First-principles data

At the r²SCAN level, Rh7Ir5 (space group Cmmm) shows a formation energy relative to the convex hull of 4 meV atom⁻¹, a cohesive energy (E_coh) of 6.16 eV atom⁻¹, a DOS at the Fermi level of 1.10 per eV per atom, a γ_band of 31.2 mJ/(mol K²), a D_calc of 16.72 g/cc and a heat of formation with spin-orbit effects included of -0.034 eV atom⁻¹.

At the r2SCAN+rVV10 level, a-Si₀.₆Al₀.₄O₁.₅₂N₀.₁₉ (remark: a learned potential made the glass) shows a phonon entropy S_ph (T = 300 K) of 1.62 k_B per atom and a ZPE of 100 meV atom⁻¹.